Computed values

## K2IrF6 in P-3m1, #164
r2SCAN results
K 3p orbital occupancy per atom: 6.0
mean energy of the filled potassium 3p states measured from the valence band edge: -12.03 eV
Ir 5d orbital occupancy per atom: 6.4
mean energy of the filled iridium 5d states measured from the valence band edge: -3.34 eV
F 2p orbital occupancy per atom: 5.6
mean energy of the filled fluorine 2p states measured from the valence band edge: -4.43 eV

## RhCo4Ga5 in P4/mmm, #123, (1 1 0) surface, 4.1 Å film
LDA results
density of states within about 0.2 eV of the Fermi energy: 1.390 states/eV per atom
spin polarization P close to the Fermi level: -58.53 %
largest atomic spin magnetic moment: 0.694 Bohr magnetons

## Au3GeSb2 in I4/mmm
r2SCAN results
density of states at the Fermi energy including spin-orbit interaction: 0.43 per eV per atom

## Y4CuZn2Al in R-3m
r2SCAN results
formation enthalpy: -0.35 eV/atom

## BaCd2P2 in P-3m1
r²SCAN+rVV10 results
root-mean-square displacement of Ba along one axis at 298 K: 0.093 Å
root-mean-square displacement of Cd along one axis at 298 K: 0.104 Å
root-mean-square displacement of P along one axis at 298 K: 0.090 Å

## Sc4AlSnN2 in P-6m2, #187
r2SCAN results
formation enthalpy: -1.32 eV/atom

## Ca2GaRuO6 in P21/c
r2SCAN results
root mean square displacement (RMSD) of Ru along the crystallographic a axis at 298 K: 0.052 Å
u_rms(Ru) along b at 298 K: 0.051 Å
u_rms,∥c(Ru, 298 K): 0.052 Å
root mean square displacement (RMSD) of O along the crystallographic a axis at 298 K: 0.077 Å
u_rms(O) along b at 298 K: 0.078 Å
u_rms,∥c(O, 298 K): 0.078 Å

## Hf5ZnBi3 in P6_3/mcm, #193
r2SCAN results
CIE 1976 lightness: 78
CIELAB a* (+ red, − green): 1
color parameter b*: 8
colour coordinate C* (CIELAB): 8